Simulation summary

We ran PBE+U on CsMnMo2O8 (P-1) and found that its cell volume (12 atoms) is 241.4 Å³.
We ran PBE on TaGaSn2O6 (P4/mmm) and found that its cell volume (Z = 1) is 128.1 Å³.
When InC2 (P21/m) is calculated with r2SCAN+rVV10, the cell volume (12 atoms) is 202.2 Å³ and the volume per atom is 16.85 Å³.
We ran r2SCAN on GaAuBr4 (C2221) and found that its cell volume is 878.4 Å³, its number of formula units Z is 4 and its volume per atom is 36.60 Å³.
We ran r2SCAN+D3 on AlScO3 perovskite (Pnma) and found that its cell volume is 183.8 Å³, its number of atoms in the cell is 20 and its volume per atom is 9.190 Å³.
We ran PBE on LiFe6Ge4 (R-3m) and found that its cell volume (hexagonal axes, 33 atoms) is 428.0 Å³.
When PdTiP (Pnma) is calculated with PBEsol, the cell volume (12 atoms) is 167.5 Å³.
We ran r2SCAN on CuInZrS3 (Cmcm) and found that its cell volume (24 atoms) is 506.9 Å³.
We ran PBE on hcp Ni (P63/mmc) and found that its cell volume is 21.88 Å³ and its number of atoms in the cell is 2.
We ran r2SCAN on Pu3Na5O12 (R-3) and found that its cell volume (hexagonal axes, 60 atoms) is 830.4 Å³ and its volume per atom is 13.84 Å³.
When Ga5As2Sb3 (R3m) is calculated with CHGNet 0.3.0 (machine-learned potential), the cell volume (hexagonal axes) is 817.6 Å³ and the number of formula units Z is 3.
We ran r2SCANh on LuOI (R-3m) and found that its cell volume (hexagonal axes) is 415.4 Å³ and its number of atoms in the cell is 18.